HSE06 hybrid DFT run on tetragonal BaLaO4Sc (space group I4mm, no. 107) finished: calculated min. direct gap = 4.60 eV, calculated electronic band gap E_g with SOC included = 4.42 eV
r2SCAN0 run on rock-salt PbTe (space group Fm-3m) finished: calculated min. direct gap = 1.93 eV [experimental value: smallest direct gap 0.32 eV (rocksalt, 300 K)]